DFT results

Formula  Space group  Case  Theory  Remark  Result
Mg2Al2Se5  No. 164  Se_Al defect  r2SCAN+rVV10 with HSE06 band edges  further charges may be stable  PL band width W(300 K) for electron capture by the 0 state 0.45 eV
Ag2Ga2Se3S  No. 5  Va_Se defect, crystallographic site 4c, frac. coords. [0.24, 0.24, 0.27]  r2SCAN with HSE06 band edges  -  photoluminescence linewidth at room temperature for recombination of a valence-band hole with the defect in charge state -1 0.27 eV
WO3 (tungsten(VI) oxide)  No. 57  Va_O defect, 4d position, fractional coordinates 0.5, 0.74, 0.25  DD-RSH-CAM  further charges may be stable; The perfect crystal gains by a distortion that a defect or a carrier set off in another calculation, so it is probably unstable at 0 K, and these numbers are for the undistorted form  photoluminescence linewidth at room temperature for recombination of a valence-band hole with the defect in charge state +1 0.46 eV
Cd3Te2Se  No. 9  Se_Cd defect, on the 4a site, fractional coordinates 0.0, 0.24, 0.52  r2SCAN+rVV10 with HSE06 band edges  further charges may be stable  PL band width W(300 K) for electron capture by the +1 state 0.38 eV